DFT results

* KC$_8$Br (Pmmm): r2SCAN meta-GGA total magnetic moment 0.00 μB per formula unit
* MnPt$_{15}$Zn$_4$ (P4/mmm): r2SCAN meta-GGA total spin moment 4.16 μB per formula unit
* MgB$_9$N (R-3m): HSE06 hybrid DFT net moment 0.00 μB/formula unit
* monochlorogermane (GeH$_3$Cl) (Cmc2$_1$): rev-vdW-DF2 net magnetic moment 0.00 μB/formula unit
* Sr$_3$AuPO$_2$ (P3m1): r2SCAN meta-GGA (remark: the magnetic order is undecided) total magnetic moment per formula unit 0.09 μB
* Co$_3$Ni (Pmmn): r2SCAN meta-GGA magnetic moment per formula unit 6.03 μB
* Ca$_2$H(BH$_4$)$_3$ (C2): r2SCAN meta-GGA magnetic moment 0.00 μB per formula unit
* Sc$_5$Co$_4$Ni (P4/mmm): PBEsol+SOC total spin moment per formula unit 1.03 μB
* yttrium hypocarbide (Y$_2$C) (Fd-3m): r2SCAN meta-GGA magnetic moment per formula unit 0.47 μB
* Co$_2$Al$_3$ (I4/mmm): PBEsol+SOC (remark: other calculations of this phase find no net moment) net magnetic moment per formula unit 1.05 μB
* EuTcH$_8$ (I4mm): HSE06 hybrid DFT net magnetic moment 6.0 μB/formula unit
* YTcB2 (Pnma): r2SCAN meta-GGA total spin moment per formula unit 0.00 μB
* ZnAl$_2$SnN$_4$ (I-4): r²SCANh net moment 0.00 μB/formula unit
* RaPd$_2$Bi$_2$ (P4/nmm): r2SCAN meta-GGA magnetic moment per formula unit 0.00 μB
* YCoSi (P4/nmm): r2SCAN meta-GGA net magnetic moment per formula unit 0.25 μB
* Co$_6$BGe$_2$ (P-62m): BLYP (remark: another spin order may be lower) total magnetic moment 5.32 μB per formula unit
* YAgBi$_2$ (P4/nmm): r²SCAN+rVV10 net magnetic moment 0.00 μB/formula unit
* Sc5Al (P21/m): r2SCAN meta-GGA magnetic moment per formula unit 2.41 μB
* tetragonal Mn$_3$Ga: rSCAN total spin moment 1.86 μB/formula unit
* trigonal AuLa6Te5 (P-3m1): r²SCAN+D4 total spin moment per formula unit 0.00 μB
* Sr$_3$Sc$_2$Ge$_3$O$_{12}$ (Ia-3d): r2SCAN meta-GGA net magnetic moment 0.00 μB/formula unit
* tetragonal lithium aluminum diselenide (LiAlSe2) (I-42d): HSEsol magnetic moment 0.00 μB per formula unit
* MnIr$_3$ (P6$_3$/mmc): r²SCAN+rVV10 (remark: not the ground state) total magnetic moment per formula unit 2.25 μB
* Li$_2$Mn$_2$GaTe$_5$ (P2$_1$): r2SCAN meta-GGA total magnetic moment 9.0 μB per formula unit
* MoSiO$_5$ (P2$_1$): r²SCAN+rVV10 magnetic moment 0.00 μB per formula unit
* Ba2V3O9 (P21): r2SCAN meta-GGA magnetic moment per formula unit 0.00 μB
* As$_2$CoAlO$_6$ (Pmm2): DFT-LDA (remark: another spin order may be lower) total spin moment per formula unit 4.0 μB
* RbBaCu$_2$Te$_4$ (P4mm): r2SCAN meta-GGA magnetic moment 0.00 μB/formula unit
* Li$_3$MgGeP$_3$ (Cc): r²SCANh net magnetic moment 0.00 μB per formula unit
* graftonite-type iron(II) orthophosphate: r²SCAN+U net moment 0.00 μB per formula unit
* V$_4$OF$_{11}$ (P-1): r²SCAN+U magnetic moment per formula unit 7.00 μB
* Ag$_5$Ga (C2/m): r2SCAN meta-GGA total spin moment 0.00 μB per formula unit